Task: estimate the r²SCAN result for Mn2Ni4InGa (R-3m) (remark: another spin order may be lower).
Answer: total magnetic moment per formula unit 9.25 μB

Q: What does r²SCAN give for Pb(OH)Cl (P63mc)?
A: The net moment per formula unit is 0.00 μB.

Q: What does r²SCAN give for Na2LaAuO3 (P4/mmm)?
A: The magnetic moment is 0.00 μB per formula unit.

Task: estimate the r2SCAN+U result for Zr2VO5 (Cc).
Answer: total spin moment 0.00 μB/formula unit

Q: What does r2SCAN+U give for Rb3PuNb2O8 (P-3m1)?
A: The magnetic moment is 0.00 μB/formula unit.

Q: What does r2SCAN+rVV10 give for K3AuS3 (P42/mnm)?
A: The net moment per formula unit is 0.00 μB.

Q: What does r²SCAN give for Ba3CaLa2Cu6O14 (Cmm2)?
A: The total magnetic moment is 0.00 μB/formula unit.

Task: estimate the optB86b-vdW result for ScRhNi2 (P4/mmm).
Answer: net moment per formula unit 0.72 μB

Task: estimate the LDA result for Mg4Mn4Si3Ge (I4mm) (remark: not the ground state).
Answer: magnetic moment 5.96 μB/formula unit

Q: What does PBEsol+SOC give for TiMoPt6 (P4/mmm) (remark: another spin order may be lower)?
A: The total magnetic moment is 1.66 μB per formula unit.

Task: estimate the r²SCAN result for ErRuAsO (P4/nmm) (remark: 4f moments left out).
Answer: magnetic moment 0.00 μB per formula unit

Task: estimate the GGA-PBEsol result for NpMn2 (Fd-3m) (remark: doubtful).
Answer: total magnetic moment 0.54 μB/formula unit